Calculated properties

Pb substituting for Sn in ZnSnPAs in I212121 (25% Pb) was studied in GAM, where its calculated occupied-unoccupied gap equals 0.072 eV.